Crystal; Symmetry; Theory; Result
Er₂Mo₂C₃; C2/m; DFT (r2SCAN); "energy above hull 34 meV/atom; states at Fermi level 0.35 per eV per atom; unenhanced Sommerfeld coefficient 5.74 mJ/(mol K²); density 9.22 g/cm³"
Bi₂PtIrO₈; P2/m; DFT (r2SCAN); "energy above hull 124 meV/atom; cohesive energy 4.21 eV/atom; states at Fermi level 0.17 per eV per atom; unenhanced Sommerfeld coefficient 4.7 mJ/(mol K²); density 9.75 g/cm³; formation energy with spin-orbit coupling -0.801 eV/atom"
Ti5Ga3Al; P63/mcm; DFT (r2SCAN); "energy above hull 43 meV/atom; cohesive energy 4.41 eV/atom; states at Fermi level 0.62 per eV per atom; unenhanced Sommerfeld coefficient 13.14 mJ/(mol K²); density 5.51 g/cm³"
Nb₄BBi₂; I4/m; DFT (r2SCAN); "energy above hull 10 meV/atom; cohesive energy 5.50 eV/atom; states at Fermi level 0.31 per eV per atom; unenhanced Sommerfeld coefficient 5.11 mJ/(mol K²); density 9.92 g/cm³; formation energy with spin-orbit coupling -0.263 eV/atom"